First-principles data

r²SCAN + SOC predicts that antiperovskite Sm₃TlC (remark: The undoped crystal's own electrons and holes change the coefficient by 10 μV/K or more up to 10²⁰ per cm³ at 300 K, up to 10²¹ at 600 K and up to 10²¹ at 900 K, and the second set's often at heavier doping and lower temperature too. Those values hang on the overlap, and on giving electrons and holes the same relaxation time. r2SCAN can close a real gap. In the DFT code and without spin-orbit coupling, HSE06 gives these bands no gap) has an undoped electrical conductivity over relaxation time at 300 K of 21 ×10¹⁸ per Ω m s, an undoped electrical conductivity over relaxation time at 600 K of 30 ×10¹⁸ per Ω m s and an undoped electrical conductivity over relaxation time at 900 K of 40 ×10¹⁸ per Ω m s.
HSE06 + SOC predicts that Bi2Cu2O2TeSe [P4mm] has an undoped electrical conductivity over relaxation time at 600 K of 0.87 ×10¹⁸ per Ω m s and an undoped electrical conductivity over relaxation time at 900 K of 3.2 ×10¹⁸ per Ω m s.
HSE06 + SOC gives Bi2SnSe4 [R-3m] an undoped electrical conductivity over relaxation time at 300 K of 0.024 ×10¹⁸ per Ω m s, an undoped electrical conductivity over relaxation time at 600 K of 0.60 ×10¹⁸ per Ω m s and an undoped electrical conductivity over relaxation time at 900 K of 2.1 ×10¹⁸ per Ω m s.
HSE06 + SOC gives GaAl₂Te₃ [C2/m] an electrical conductivity per relaxation time σ/τ of the undoped material in its most conductive direction at 900 K of 9.2e-05 ×10¹⁸ per Ω m s, a σ/τ (no doping, second principal direction, T = 900 K) of 6.7e-05 ×10¹⁸ per Ω m s and a smallest principal value of intrinsic σ/τ at 900 K of 5.8e-05 ×10¹⁸ per Ω m s.
r²SCAN + SOC predicts that ordered Ge₀.₄₃₇₅Si₀.₅₆₂₅ [Pm] (remark: The undoped crystal's own electrons and holes change the coefficient by 10 μV/K or more up to 10¹⁸ per cm³ at 600 K and up to 10¹⁹ at 900 K, and the second set's often at heavier doping and lower temperature too. Those values hang on the gap, and on giving electrons and holes the same relaxation time. r2SCAN usually makes a gap too narrow. HSE06 gives these bands a gap of 0.95 eV) has a smallest principal value of intrinsic σ/τ at 300 K of 7.1e-06 ×10¹⁸ per Ω m s, a smallest principal value of intrinsic σ/τ at 600 K of 0.012 ×10¹⁸ per Ω m s and a smallest principal value of intrinsic σ/τ at 900 K of 0.20 ×10¹⁸ per Ω m s.
r²SCAN + SOC gives arsenopyrite-type IrN₂ (remark: The undoped crystal's own electrons and holes change the coefficient by 10 μV/K or more up to 10¹⁹ per cm³ at 600 K and up to 10²⁰ at 900 K, and the second set's often at heavier doping and lower temperature too. Those values hang on the gap, and on giving electrons and holes the same relaxation time. r2SCAN usually makes a gap too narrow. HSE06 gives these bands a gap of 1.10 eV) a smallest principal value of intrinsic σ/τ at 300 K of 0.00036 ×10¹⁸ per Ω m s, a smallest principal value of intrinsic σ/τ at 600 K of 0.13 ×10¹⁸ per Ω m s and a smallest principal value of intrinsic σ/τ at 900 K of 1.1 ×10¹⁸ per Ω m s.
r²SCAN + SOC predicts that CuIn₂AsS₂ [I4̄m2] (remark: The undoped crystal's own electrons and holes change the coefficient by 10 μV/K or more up to 10¹⁹ per cm³ at 300 K, up to 10²⁰ at 600 K and up to 10²⁰ at 900 K, and the second set's often at heavier doping and lower temperature too. Those values, of which some even have their sign reversed, hang on the overlap, and on giving electrons and holes the same relaxation time. r2SCAN can close a real gap) has an intrinsic σ/τ along the a axis at 300 K of 0.66 ×10¹⁸ per Ω m s, an intrinsic σ/τ along the a axis at 600 K of 1.9 ×10¹⁸ per Ω m s, an intrinsic σ/τ along the a axis at 900 K of 3.7 ×10¹⁸ per Ω m s, a σcc/τ at zero doping and T = 600 K of 2.6 ×10¹⁸ per Ω m s and a σcc/τ at zero doping and T = 900 K of 4.6 ×10¹⁸ per Ω m s.
r²SCAN + SOC gives IrSbS [Pca21] (remark: The undoped crystal's own electrons and holes change the coefficient by 10 μV/K or more up to 10¹⁸ per cm³ at 900 K, and the second set's often at heavier doping and lower temperature too. Those values hang on the gap, and on giving electrons and holes the same relaxation time. r2SCAN usually makes a gap too narrow. HSE06 gives these bands a gap of 1.79 eV) an intrinsic σ/τ along the a axis at 900 K of 0.0038 ×10¹⁸ per Ω m s, an intrinsic σ/τ along b at 900 K of 0.0040 ×10¹⁸ per Ω m s and a σcc/τ at zero doping and T = 900 K of 0.0038 ×10¹⁸ per Ω m s.
r²SCAN + SOC gives delafossite-type CuNbN₂ (remark: The undoped crystal's own electrons and holes change the coefficient by 10 μV/K or more up to 10¹⁸ per cm³ at 600 K and up to 10¹⁹ at 900 K, and the second set's often at heavier doping and lower temperature too. Those values hang on the gap, and on giving electrons and holes the same relaxation time. r2SCAN usually makes a gap too narrow. HSE06 gives these bands a gap of 1.12 eV) an intrinsic σ/τ along the a axis at 300 K of 0.00059 ×10¹⁸ per Ω m s, an intrinsic σ/τ along the a axis at 600 K of 0.10 ×10¹⁸ per Ω m s, an intrinsic σ/τ along the a axis at 900 K of 0.80 ×10¹⁸ per Ω m s, a σcc/τ at zero doping and T = 300 K of 0.00036 ×10¹⁸ per Ω m s, a σcc/τ at zero doping and T = 600 K of 0.067 ×10¹⁸ per Ω m s and a σcc/τ at zero doping and T = 900 K of 0.58 ×10¹⁸ per Ω m s.
r²SCAN + SOC gives Na₂Au [I4/mcm] (remark: The undoped crystal's own electrons and holes change the coefficient by 10 μV/K or more up to 10²¹ per cm³ at 300 K, up to 10²¹ at 600 K and up to 10²¹ at 900 K, and the second set's often at heavier doping and lower temperature too. Those values, of which some even have their sign reversed, hang on the overlap, and on giving electrons and holes the same relaxation time. r2SCAN can close a real gap) an undoped electrical conductivity over relaxation time at 300 K of 640 ×10¹⁸ per Ω m s, an undoped electrical conductivity over relaxation time at 600 K of 630 ×10¹⁸ per Ω m s and an undoped electrical conductivity over relaxation time at 900 K of 630 ×10¹⁸ per Ω m s.
HSE06 + SOC predicts that In₂Te₅(I) has an undoped electrical conductivity over relaxation time at 600 K of 5.6e-05 ×10¹⁸ per Ω m s and an undoped electrical conductivity over relaxation time at 900 K of 0.0052 ×10¹⁸ per Ω m s.
r²SCAN + SOC predicts that GeRuS [Pmn2₁] (remark: The undoped crystal's own electrons and holes change the coefficient by 10 μV/K or more up to 10¹⁸ per cm³ at 600 K and up to 10¹⁹ at 900 K, and the second set's often at heavier doping and lower temperature too. Those values, of which some even have their sign reversed, hang on the gap, and on giving electrons and holes the same relaxation time. r2SCAN usually makes a gap too narrow. HSE06 gives these bands a gap of 1.34 eV) has an undoped electrical conductivity over relaxation time at 600 K of 0.0078 ×10¹⁸ per Ω m s and an undoped electrical conductivity over relaxation time at 900 K of 0.15 ×10¹⁸ per Ω m s.
r²SCAN + SOC predicts that SrBiO₃ [C2/m] (remark: The undoped crystal's own electrons and holes change the coefficient by 10 μV/K or more up to 10¹⁸ per cm³ at 600 K and up to 10¹⁹ at 900 K, and the second set's often at heavier doping and lower temperature too. Those values, of which some even have their sign reversed, hang on the gap, and on giving electrons and holes the same relaxation time. r2SCAN usually makes a gap too narrow. HSE06 gives these bands a gap of 0.97 eV) has an electrical conductivity per relaxation time σ/τ of the undoped material in its most conductive direction at 300 K of 0.00011 ×10¹⁸ per Ω m s, an electrical conductivity per relaxation time σ/τ of the undoped material in its most conductive direction at 600 K of 0.063 ×10¹⁸ per Ω m s, an electrical conductivity per relaxation time σ/τ of the undoped material in its most conductive direction at 900 K of 0.63 ×10¹⁸ per Ω m s, a σ/τ (no doping, second principal direction, T = 300 K) of 7.4e-05 ×10¹⁸ per Ω m s, a σ/τ (no doping, second principal direction, T = 600 K) of 0.042 ×10¹⁸ per Ω m s and a σ/τ (no doping, second principal direction, T = 900 K) of 0.45 ×10¹⁸ per Ω m s.
r²SCAN + SOC predicts that MgCdSn2As4 [I-4] (remark: The undoped crystal's own electrons and holes change the coefficient by 10 μV/K or more up to 10¹⁸ per cm³ at 600 K and up to 10¹⁹ at 900 K, and the second set's often at heavier doping and lower temperature too. Those values, of which some even have their sign reversed, hang on the gap, and on giving electrons and holes the same relaxation time. r2SCAN usually makes a gap too narrow. HSE06 gives these bands a gap of 0.80 eV) has an intrinsic σ/τ along the a axis at 300 K of 6.4e-05 ×10¹⁸ per Ω m s, an intrinsic σ/τ along the a axis at 600 K of 0.025 ×10¹⁸ per Ω m s, an intrinsic σ/τ along the a axis at 900 K of 0.23 ×10¹⁸ per Ω m s, a σcc/τ at zero doping and T = 300 K of 6.7e-05 ×10¹⁸ per Ω m s, a σcc/τ at zero doping and T = 600 K of 0.025 ×10¹⁸ per Ω m s and a σcc/τ at zero doping and T = 900 K of 0.23 ×10¹⁸ per Ω m s.
r²SCAN + SOC gives HgGa₂Se₂ [R3̄m] an undoped electrical conductivity over relaxation time at 900 K of 0.0018 ×10¹⁸ per Ω m s.
r²SCAN + SOC gives CaTiN₂ [Pmmn] (remark: The undoped crystal's own electrons and holes change the coefficient by 10 μV/K or more up to 10¹⁸ per cm³ at 900 K, and the second set's often at heavier doping and lower temperature too. Those values hang on the gap, and on giving electrons and holes the same relaxation time. r2SCAN usually makes a gap too narrow. HSE06 gives these bands a gap of 1.84 eV) an undoped electrical conductivity over relaxation time at 600 K of 0.00018 ×10¹⁸ per Ω m s and an undoped electrical conductivity over relaxation time at 900 K of 0.011 ×10¹⁸ per Ω m s.
HSE06 + SOC predicts that ordered Sc₂Se₂.₅S₀.₅ [C2/m] has an undoped electrical conductivity over relaxation time at 300 K of 0.00097 ×10¹⁸ per Ω m s, an undoped electrical conductivity over relaxation time at 600 K of 0.12 ×10¹⁸ per Ω m s and an undoped electrical conductivity over relaxation time at 900 K of 0.78 ×10¹⁸ per Ω m s.
r²SCAN + SOC gives Sn₄TeSe₂S [P2/m] (remark: The undoped crystal's own electrons and holes change the coefficient by 10 μV/K or more up to 10¹⁹ per cm³ at 300 K, up to 10²⁰ at 600 K and up to 10²⁰ at 900 K, and the second set's often at heavier doping and lower temperature too. Those values, of which some even have their sign reversed, hang on the overlap, and on giving electrons and holes the same relaxation time. r2SCAN can close a real gap. HSE06 gives these bands no gap) an electrical conductivity per relaxation time σ/τ of the undoped material in its most conductive direction at 300 K of 12 ×10¹⁸ per Ω m s, an electrical conductivity per relaxation time σ/τ of the undoped material in its most conductive direction at 600 K of 15 ×10¹⁸ per Ω m s, an electrical conductivity per relaxation time σ/τ of the undoped material in its most conductive direction at 900 K of 21 ×10¹⁸ per Ω m s, a σ/τ (no doping, second principal direction, T = 300 K) of 12 ×10¹⁸ per Ω m s, a σ/τ (no doping, second principal direction, T = 600 K) of 15 ×10¹⁸ per Ω m s and a σ/τ (no doping, second principal direction, T = 900 K) of 21 ×10¹⁸ per Ω m s.
r²SCAN + SOC gives AlPSe₂S₂ [P222] an undoped electrical conductivity over relaxation time at 900 K of 5.6e-05 ×10¹⁸ per Ω m s.
HSE06 + SOC gives Bi3SbS6 [P21/m] an undoped electrical conductivity over relaxation time at 600 K of 9.1e-05 ×10¹⁸ per Ω m s and an undoped electrical conductivity over relaxation time at 900 K of 0.0067 ×10¹⁸ per Ω m s.
HSE06 + SOC gives Ca3GeO [Pnma] an undoped electrical conductivity over relaxation time at 600 K of 0.0076 ×10¹⁸ per Ω m s and an undoped electrical conductivity over relaxation time at 900 K of 0.12 ×10¹⁸ per Ω m s.
r²SCAN + SOC predicts that AgCuHgSiS₄ [I4̄] (remark: The undoped crystal's own electrons and holes change the coefficient by 10 μV/K or more up to 10¹⁸ per cm³ at 600 K and up to 10¹⁹ at 900 K, and the second set's often at heavier doping and lower temperature too. Those values, of which some even have their sign reversed, hang on the gap, and on giving electrons and holes the same relaxation time. r2SCAN usually makes a gap too narrow. HSE06 gives these bands a gap of 1.45 eV) has an undoped electrical conductivity over relaxation time at 600 K of 0.021 ×10¹⁸ per Ω m s and an undoped electrical conductivity over relaxation time at 900 K of 0.28 ×10¹⁸ per Ω m s.
r²SCAN + SOC gives CdIn₂GeAs₄ [I4̄2m] (remark: The undoped crystal's own electrons and holes change the coefficient by 10 μV/K or more up to 10¹⁸ per cm³ at 300 K, up to 10¹⁹ at 600 K and up to 10¹⁹ at 900 K, and the second set's often at heavier doping and lower temperature too. Those values, of which some even have their sign reversed, hang on the gap, and on giving electrons and holes the same relaxation time. r2SCAN usually makes a gap too narrow. HSE06 gives these bands a gap of 0.44 eV) an undoped electrical conductivity over relaxation time at 300 K of 0.11 ×10¹⁸ per Ω m s, an undoped electrical conductivity over relaxation time at 600 K of 0.59 ×10¹⁸ per Ω m s and an undoped electrical conductivity over relaxation time at 900 K of 1.4 ×10¹⁸ per Ω m s.
HSE06 + SOC predicts that Sr₃Bi₂ [R3̄] has an undoped electrical conductivity over relaxation time at 300 K of 0.020 ×10¹⁸ per Ω m s, an undoped electrical conductivity over relaxation time at 600 K of 0.41 ×10¹⁸ per Ω m s and an undoped electrical conductivity over relaxation time at 900 K of 1.4 ×10¹⁸ per Ω m s.